[optB88-vdW] RuNiIr in I4mm: unit cell volume = 79.29 Å³, number of formula units Z = 2, volume per atom = 13.21 Å³